Q: What does hybrid DFT (HSE06) give for the (Mg(Zr) + La(Zr)) complex in m-zirconia?
A: The pair binding energy (Fermi energy at mid-gap, positive = bound) is -0.12 eV and the pair binding energy (Fermi energy at the conduction band edge, positive = bound) is -0.12 eV.